ScTiPd₄Al₂ [#123]; r2SCAN meta-GGA; nearest-neighbour bond length d(Pd–Al): 2.67 Å; nearest-neighbour bond length d(Ti–Pd): 2.67 Å; nearest-neighbour bond length d(Sc–Pd): 2.76 Å